Calculated properties

[HSE06 hybrid DFT] AlHf₂TaB₈ (P6/mmm): calculated band gap = 0.00 eV
[HSE06 hybrid DFT] CuTlK₂F₆ (Fm3̄m): calculated band gap = 0.76 eV
[MS-B86bl] Ge₄SPoTe₂ (Fmm2): calculated band gap = 0.16 eV
[r2SCAN meta-GGA] Pt₂Pd₅Fe (Pbam): calculated band gap = 0.00 eV